Calculated properties

- Ca₂LaSe₃ in C2/m: PET-OMAD-S (machine-learned potential) cell volume 312.3 Å³, number of formula units Z 2
- Fe₄Al₃Ge in P4/mmm: r²SCAN cell volume (8 atoms) 98.56 Å³
- tantalum ditelluride (TaTe₂) in Pa3̄: r²SCAN+rVV10 cell volume (Z = 4) 319.4 Å³
- L12 TiPd3 in Pm-3m: PBE cell volume 60.39 Å³, number of formula units Z 1
- MgCdZnO₃ in Cm: MACE-MPA-0+D3(BJ) (machine-learned potential) cell volume (Z = 2) 160.1 Å³
- Pb2SO5 in C2/m: PW91 cell volume 521.1 Å³, number of formula units Z 4
- TiTc₃ in R3̄m: r²SCAN cell volume (hexagonal axes, 24 atoms) 349.0 Å³, volume per atom 14.54 Å³
- Nb₅Se₄ in I4/m: r²SCAN cell volume 341.0 Å³, number of formula units Z 2
- potassium cyanide (KCN) in R3m: r²SCAN cell volume (hexagonal axes, Z = 3) 173.0 Å³
- Sc₆SeS₅ in C2/m: r²SCAN cell volume 435.3 Å³, number of formula units Z 2
- LaIn₃ in Pm3̄m: PBE cell volume (Z = 1) 111.1 Å³
- NbNS in R-3m: r²SCAN+rVV10 cell volume (hexagonal axes, Z = 6) 277.4 Å³
- Zr₃Ti₃Sn₂Si in P6̄2m: HISS+SOC cell volume 175.9 Å³, number of formula units Z 1
- Lu2O2S in P-3m1: r²SCAN+D4 cell volume (Z = 1) 76.89 Å³
- sodium hydride (NaH) in Fm3̄m: rev-vdW-DF2 cell volume (8 atoms) 108.3 Å³
- LiTiRuP in F-43m: LDA cell volume 194.1 Å³, number of formula units Z 4
- GdCoGe₃ in Pmn2₁: PET-OMat-S (machine-learned potential) cell volume (10 atoms) 185.5 Å³
- Zn₂Sb₂O₅ in P3̄m1: rev-vdW-DF2 cell volume 119.1 Å³, number of formula units Z 1
- Ba₃MgO₄ in Pmmm: r²SCAN cell volume 148.0 Å³, number of formula units Z 1, volume per atom 18.50 Å³
- Sr₂HfPbO₆ in Fm3̄m: MACE-MPA-0 (machine-learned potential) cell volume (40 atoms) 594.6 Å³, volume per atom 14.86 Å³
- FeB-type lanthanum monosilicide in Pnma: PBEsol cell volume 198.2 Å³, number of formula units Z 4
- Y₂Mn₂O₅ in Pnma: r²SCAN+U cell volume (Z = 4) 478.8 Å³
- Hf2N2Se in P-3m1: r²SCAN cell volume (Z = 1) 74.75 Å³
- PdPt₃Ge₂Si₂ in Pm: MACE-MPA-0 (machine-learned potential) cell volume 127.1 Å³, number of atoms in the cell 8
- NiAu₅Pd₂ in C222: PET-OMat-S (machine-learned potential) cell volume 262.4 Å³, number of formula units Z 2, volume per atom 16.40 Å³
- ilmenite magnesium titanate: PBE cell volume (hexagonal axes, Z = 6) 315.6 Å³
- 4H-zinc sulfide in P6₃mc: PBE+D3(BJ) cell volume (8 atoms) 155.4 Å³
- PbCd₃S₄ in Cc: r²SCAN cell volume 845.7 Å³, number of formula units Z 4
- TiPt14Cu in P4/mmm: r²SCAN cell volume (Z = 1) 240.3 Å³, volume per atom 15.02 Å³
- SrCu3O4 in Pm-3n: r²SCAN cell volume 182.2 Å³, number of formula units Z 2
- Li2Mg2TlGaO6 in C2: MACE-MPA-0 (machine-learned potential) cell volume (Z = 2) 247.0 Å³
- MnCoAl₅ in P4/mmm: PBEsol cell volume 100.6 Å³, number of atoms in the cell 7